With DFT-PBEsol, we obtain for TiN on 1.8 nm HfO2 and 0.5 nm SiO2, oxygen plane with 3 N, contact plane with 4 W a work of separation of 7.43 J/m^2.
Calculations on the Cu Σ5(310) grain boundary co-doped with Mo and Nb with DFT-PBE yield a work of separation of 2.98 J/m^2, a GB segregation energy of -1.30 eV per solute, an embrittling energy of -0.391 eV per solute and a segregation energy of the least strongly bound solute atom of -1.20 eV.